First-principles data

CdB₃O₃(OH)₅·H₂O (P1̄, #2)
functional: r2SCAN+rVV10
E above hull: 1 meV per atom
atomisation energy per atom: 4.82 eV atom⁻¹
crystal density: 2.99 g/cc

AlMgNa₂F₇ (Imma, #74)
functional: r2SCAN
E above hull: 0.0 meV per atom
atomisation energy per atom: 4.82 eV atom⁻¹
crystal density: 2.99 g/cc
experiment: density = 2.97 g/cm³ (weberite, calculated from unit cell, X-ray cell)

LiVS₂O₈ (P1, #1)
functional: r2SCAN+U
E above hull: 16 meV per atom
crystal density: 2.78 g/cc

Ba3HfNb4O15 (P4bm)
functional: r2SCAN
E above hull: 25 meV per atom
atomisation energy per atom: 6.73 eV atom⁻¹
crystal density: 6.14 g/cc
SOC-corrected formation energy: -3.216 eV atom⁻¹

LaNb3O9 (C2)
functional: r2SCAN
E above hull: 25 meV per atom
atomisation energy per atom: 6.87 eV atom⁻¹
crystal density: 5.05 g/cc

TlCuF5 (C2/c)
functional: r2SCAN
E above hull: 35 meV per atom
atomisation energy per atom: 3.38 eV atom⁻¹
crystal density: 5.97 g/cc
SOC-corrected formation energy: -1.878 eV atom⁻¹

NdTl₃Sb₂Se₆ (C2/m, #12)
functional: r2SCAN+rVV10
remark: 4f levels left out
E above hull: 8 meV per atom
crystal density: 7.04 g/cc
SOC-corrected formation energy: -0.748 eV atom⁻¹

TiLaRbO₄ (P4/nmm, #129)
functional: r2SCAN
E above hull: 0.0 meV per atom
atomisation energy per atom: 6.19 eV atom⁻¹
crystal density: 5.38 g/cc

C₆H₉FO₄ (P2₁2₁2₁, #19)
functional: r2SCAN+rVV10
E above hull: 226 meV per atom
atomisation energy per atom: 4.57 eV atom⁻¹
crystal density: 1.61 g/cc

Co₃Ca₄C₅ (P1̄, #2)
functional: r2SCAN
E above hull: 60 meV per atom
atomisation energy per atom: 5.18 eV atom⁻¹
crystal density: 3.48 g/cc

AgLuSe₂ (P3̄m1, #164)
functional: r2SCAN
E above hull: 10 meV per atom
atomisation energy per atom: 4.41 eV atom⁻¹
crystal density: 7.87 g/cc
experiment: AgLuSe2 (orthorhombic, AgErSe2 type, P212121): density = 7.64 g/cm³ (X-ray density)

InCuI₃Br (P1, #1)
functional: r2SCAN+rVV10
E above hull: 23 meV per atom
atomisation energy per atom: 2.64 eV atom⁻¹
crystal density: 4.96 g/cc
SOC-corrected formation energy: -0.529 eV atom⁻¹